We ran r2SCAN on tetragonal CrCuNi₂ (#123) and found that its ⟨μ_spin(Cr)⟩ including induced moments is 2.41 μ_B.

We ran r2SCAN+rVV10 on CeO₂(110) on a SrTiO₃(110) substrate and found that its work per unit area to separate the interface into two free surfaces is 1.27 J m⁻², its shortest interatomic distance across the interface is 2.27 angstrom and its interface dipole is -1.03 eV.

When orthorhombic BaGeSe₂ (#26) is calculated with r2SCAN+rVV10, the phonon free energy Fph(50 K) is 21 meV per atom, the phonon free energy Fph(100 K) is 14 meV per atom, the phonon free energy Fph(200 K) is -12 meV per atom, the phonon free energy Fph(298 K) is -51 meV per atom, the phonon free energy Fph(600 K) is -212 meV per atom and the phonon free energy Fph(1000 K) is -487 meV per atom.

When monoclinic La₅S₆ (#12) is calculated with r2SCAN+rVV10, the average QTAIM charge of La is 1.72 e and the average QTAIM charge of S is -1.43 e.

We ran r2SCAN+rVV10 on CuAl₂(110) on a B₁₃C₂(0001) substrate and found that its work per unit area to separate the interface into two free surfaces is 2.99 J m⁻², its shortest interatomic distance across the interface is 2.10 angstrom and its contact potential is -0.43 eV.

We ran r2SCAN on the (001) surface of AgThNTe (P4/nmm) and found that its surface formation energy is 0.65 J m⁻².

When monoclinic CaPdSr (#14) is calculated with r2SCAN, the ρλ along the worst axis is 38.2 ×10⁻¹⁶ Ω m².

When Co5Al4Sn (P4/mmm) is calculated with LDA, the atomic volume is 11.6 A^3/atom.

When a F dopant on a S site in triclinic P₄Pr₃Rb₃S₁₆ (#2) (site 2i at 0.27 0.08 0.7) is calculated with r2SCAN+rVV10 with HSE06 band edges, the zero-phonon transition energy for electron capture by the q = 0 defect is 1.89 eV, the dFC (electron capture, initial charge state 0) is 1.08 eV, the mean phonon energy ħω for electron capture at q = 0 is 35 meV, the classical barrier for nonradiative electron capture in the 0 charge state is 0.15 eV, the PL peak position for radiative electron capture by the 0 charge state is 0.81 eV and the PL band width W(300 K) for electron capture by the 0 state is 0.60 eV.

We ran r2SCAN+SOC on tetragonal CrGeNO (#123) and found that its magnetocrystalline anisotropy energy per unit volume is -0.64 MJ/m³.

When trigonal CoO₅Zn₄ (#156) is calculated with r2SCAN+U, the K0 is 149 GPa.

When In vacancy in CuInW2O8 (C2/c) (in the growth that favours it most) is calculated with r2SCAN with HSE06 band edges (remark: further charges may be stable), the midgap formation energy is 0.05 eV.

We ran r2SCAN on rhombohedral BaSn₃ (#166) and found that its density of states at the Fermi level is 0.50 per eV per atom.

We ran r2SCAN on monoclinic Au₂Pd₂Ti (#12) and found that its elastic tensor component C44 is 89.5 GPa, its elastic tensor component C55 is 54.4 GPa, its elastic tensor component C66 is 82.0 GPa, its elastic tensor component C15 is 12.6 GPa, its elastic tensor component C25 is 0.8 GPa and its elastic tensor component C35 is -15.6 GPa.

We ran r2SCAN on CaMnOsP2 (I-4m2) and found that its bandgap calculated with spin–orbit coupling (SOC) is 0.00 eV.

We ran r2SCAN on a (101̄1)-oriented trigonal Al₄CN₃Ti₈ surface (#164) (Ti termination above Al, Ti, C, Ti, Al, N and Ti and, on the other side, Al termination above Ti, Ti, Al, N and Ti) and found that its avg. surface energy γs is 2.02 J m⁻² and its mean tensile surface stress τ (in-plane average) is 1.7 N/m.

We ran r2SCAN+SOC on tetragonal Fe₃Ni₁₂Pd (#123) and found that its Pd orbital moment for magnetization along the c axis is 0.028 μ_B and its μ_orb of Pd (spins ∥ a) is 0.019 μ_B.

When rhombohedral AgO₃Ta (#161) is calculated with BEEF-vdW, the a-axis lattice constant is 5.608 angstrom and the cell length c is 13.932 angstrom. Experiment gives it a = 5.528, c = 13.716 Å (trigonal).

When a (022̄1)-oriented kagome Fe₃Sn₂ surface is calculated with r2SCAN (remark: perhaps lowered by a distortion), the surface formation energy is 1.15 J m⁻².

We ran r2SCAN on zircon-type ScVO4 (I41/amd) and found that its self-trapping energy of the electron polaron is 0.16 eV and its separation between the self-trapped electron level and the bottom of the conduction band is 1.06 eV.

We ran r2SCAN on amorphous Ti52Cu30Ir13Co5 (remark: a learned potential made the glass; some cells are partly ordered) and found that its cv (harmonic, 100 K) is 0.213 J g⁻¹ K⁻¹, its cv (harmonic, 150 K) is 0.273 J g⁻¹ K⁻¹, its cv (harmonic, 200 K) is 0.301 J g⁻¹ K⁻¹, its cv (harmonic, 250 K) is 0.316 J g⁻¹ K⁻¹, its cv (harmonic, 300 K) is 0.325 J g⁻¹ K⁻¹ and its cv (harmonic, 400 K) is 0.334 J g⁻¹ K⁻¹.

We ran r2SCAN on tetragonal As₂CaFeNi (#119) and found that its Ca-site Vzz is -0.50 ×10²¹ V/m², its η of the EFG at Ca is 0.26, its modulus of the calcium nuclear quadrupole coupling e²Qq/h is 0.492 MHz, its position of the highest-frequency peak in the calcium NQR spectrum is 0.105 MHz, its Fe-site Vzz is 3.18 ×10²¹ V/m² and its η of the EFG at Fe is 0.07.

We ran r2SCAN+rVV10 on TlSrI3 (Cmcm) and found that its electron DOS effective mass is 0.55 m_0, its NC (300 K) is 1e+19 cm⁻³, its E_CB2 − E_CB1 is 0.42 eV, its effective mass of a hole (m*h) is 2.6 m_0, its density-of-states mass md* for holes is 5.3 m_0 and its VB effective density of states at 300 K is 3.1e+20 cm⁻³.

We ran r2SCAN+rVV10 on hexagonal Bi₃BrLa₅ (#193) and found that its ΔEf is -1.30 eV/atom.

We ran r2SCAN on Nb2Te (P4/nmm) and found that its width of the energy window where the principal components of Re ε differ in sign is 0.00 eV, its C* value in CIELAB colour space is 7, its color coordinate L* is 76, its a* is 3, its CIELAB yellow-blue coordinate b* is 6 and its lowest plasma energy ħω_p over all polarisations is 1.37 eV.

We ran r2SCAN on AsP (P213) and found that its shear modulus of elasticity is 20 GPa and its E-modulus is 52 GPa.

We ran r2SCAN+rVV10 on orthorhombic La₆S₄Sn (#63) and found that its average QTAIM charge of La is 1.39 e, its average QTAIM charge of Sn is -1.97 e and its average QTAIM charge of S is -1.59 e.

When a neutral Cl-site vacancy in tetragonal Br₂Cl₄K₂W (#87) (36-atom cell) is calculated with r2SCAN (remark: doubtful: a missing or small moment may come from starting with too little spin, or none), the DOS within ~0.4 eV of EF is 0.788 states/eV per atom.

We ran r2SCAN+rVV10 on rocksalt BrLi and found that its ΔEf is -1.74 eV/atom. In experiments on BrLi (Fm-3m), the formation enthalpy is -83.9 kcal/mol (NaCl type, 298 K).

When orthorhombic CHfN₂Nb₃ (#44) is calculated with r2SCAN, the electron-phonon coupling parameter is 0.752 and the electron mean free path at 300 K is 3.342 nm.

When W on the S site in I-Cu₂S₄W is calculated with HSE06, the double acceptor level (-/2-) below Ec is 0.02 eV.

When rhombohedral La₂MgNiO₆ (#148) is calculated with r2SCAN+U with the gap of HSE06, with independent particles, the film extinction coefficient at 365 nm is 0.50 and the 365 nm refractive index (RI) of the film is 3.38.